Calculations on Al4RuMo2B2 [Pmmm, orthorhombic] with DFT-r2SCAN yield a net moment of 0.00 μB/formula unit.
With revPBE, we obtain for AlCoNi [F-43m, cubic] (remark: another spin order may be lower) a net magnetic moment of 1.33 μB per formula unit.
With DFT-r2SCAN, we obtain for Be2CuBS4 [I-4, tetragonal] a magnetic moment of 0.00 μB/formula unit.
Calculations on TiSn2O4 [P42/mbc] with r²SCANh yield a net moment of 0.00 μB/formula unit.
With DFT-PBE, we obtain for CoPd3AgCd3 [P4mm] (remark: another spin order may be lower) a total spin moment per formula unit of 1.72 μB.
With DFT (LDA), we obtain for Fe4Co8InGa3 [Pm-3m] (remark: another spin order may be lower) a net magnetic moment of 19.90 μB per formula unit.
With r²SCAN+U, we obtain for RaSr3Ca4Co4(PO4)8 [P1] a magnetic moment per formula unit of 0.00 μB.
With DFT-PBE, we obtain for UO2(SeO3) (uranyl selenite) [P2_1/m, monoclinic] a magnetic moment of 0.00 μB/formula unit.
Calculations on PdBi2O2S2 [Immm, orthorhombic] with DFT-HSE06 yield a total magnetic moment per formula unit of 0.00 μB.
Calculations on Rb2PaI4Br2 [C2/m] with r²SCAN+rVV10 yield a total magnetic moment per formula unit of 0.00 μB.
Calculations on Fe3Mn2B2 [I4_1/amd, tetragonal] with DFT-r2SCAN yield a net moment of 11.82 μB/formula unit.
Calculations on Bi2MnO6 [P-31m, trigonal] with DFT-r2SCAN (remark: not the ground state) yield a magnetic moment per formula unit of 2.87 μB.
Calculations on TiAg3Zn4 [P4/mmm] with DFT-r2SCAN yield a magnetic moment of 0.00 μB per formula unit.
With r²SCANh, we obtain for ReTa7La4Rb4O28 [Cm, monoclinic] a magnetic moment of 0.00 μB/formula unit.
With HSE12, we obtain for TlMoO4 [Cmmm, orthorhombic] (remark: another spin order may be lower) a magnetic moment of 1.00 μB per formula unit.
Calculations on Ag3FeC6N6 [P-31m, trigonal] with DFT-r2SCAN (remark: other calculations of this phase find no net moment) yield a net magnetic moment of 1.00 μB/formula unit.
With DFT (LDA), we obtain for Ni2Co2Ir [C2/m, monoclinic] a net magnetic moment per formula unit of 4.59 μB.
With r²SCAN+rVV10, we obtain for Ba3AsI3 [Pm-3m, cubic] a magnetic moment per formula unit of 0.00 μB.
Calculations on Rh2ScLi [Fm-3m, cubic] with DFT-r2SCAN yield a net magnetic moment of 0.00 μB/formula unit.
Calculations on Ti3Hf [P6/mmm, hexagonal] with r²SCAN+rVV10 yield a total magnetic moment per formula unit of 0.00 μB.
Calculations on AlGa2BaLiN4 [I4/m, tetragonal] with r²SCAN+rVV10 yield a magnetic moment of 0.00 μB/formula unit.
Calculations on PdCoLiF6 [C2/m, monoclinic] with DFT-r2SCAN (remark: the magnetic order is undecided) yield a total spin moment of 0.00 μB/formula unit.
Calculations on aragonite CaCO3 [Pnma] with DFT-r2SCAN yield a net moment of 0.00 μB per formula unit.
With r²SCAN+rVV10, we obtain for Na2Sr2HgPo2Te [R-3m] a net magnetic moment of 0.00 μB per formula unit.
Calculations on LiTl3Mo2O8 [P63mc] with DFT-HSE06 yield a net magnetic moment of 0.00 μB per formula unit.
Calculations on Bi5Y3O12 [I-43m, cubic] with DFT-r2SCAN yield a magnetic moment per formula unit of 0.00 μB.
With DFT (LDA), we obtain for WTi3O8 [C2/m] a total magnetic moment of 0.00 μB/formula unit.
Calculations on KAlF4 (potassium aluminum tetrafluoride) [P4/mbm, tetragonal] with DFT-r2SCAN yield a magnetic moment per formula unit of 0.00 μB.
Calculations on Ca4Sn4Te7Se [P4mm] with DFT-r2SCAN yield a magnetic moment per formula unit of 0.00 μB.
With DFT-r2SCAN, we obtain for Li5O2F [Imm2, orthorhombic] a net magnetic moment of 0.00 μB/formula unit.
With PBE+D3(BJ), we obtain for NbVS4 [Pm, monoclinic] (remark: other calculations of this phase find no net moment) a total magnetic moment of 1.39 μB/formula unit.
Calculations on Cr2Rb3F9 [P6_3/mmc, hexagonal] with DFT-r2SCAN yield a magnetic moment of 0.00 μB/formula unit.